First-principles data

Formula; Space group; Method; Result
rhombohedral Sc4Pt3; R-3m; r2SCAN meta-GGA; "wavelength (dip in reflectance) 410 nm; reflectance (dip in reflectance) 25 %"
Ca4Pt2Au; R-3m; r2SCAN meta-GGA; "mean Bader basin volume (Ca) 14.7 Å³; mean Bader basin volume (Pt) 41.6 Å³; mean Bader basin volume (Au) 29.8 Å³"
orthorhombic Th2RhB10; Pbam; r2SCAN meta-GGA; "wavelength (dip in reflectance) 540 nm; reflectance (dip in reflectance) 34 %"
monoclinic Rb3Bi2Br9; P21/c; r²SCAN+rVV10; "electron density of states mass 0.97 m_e; effective density of conduction states at 300 K 2.4e+19 per cm³; distance to the next conduction band 0.00 eV; hole mass 2.0 m_e; hole density of states mass 3.0 m_e; effective density of valence states at 300 K 1.3e+20 per cm³"